Calculated properties

crystal & symmetry & theory & electron λ$_{mfp}$(300 K) [nm] \\
\hline
KWO$_{3}$ & Pm-3m, No. 221 & phonons alone in PBEsol, at 300 K & 25.5 \\
ScCuZnAl & F-43m, No. 216 & phonons alone in PBEsol, at 300 K & 11.8 \\
Hf$_{2}$CTe & P6$_{3}$/mmc, No. 194 & phonons alone in PBEsol, at 300 K & 20.1 \\
Pd$_{3}$CdTl$_{2}$ & P6/mmm, No. 191 & phonons alone in PBEsol, at 300 K & 14.4 \\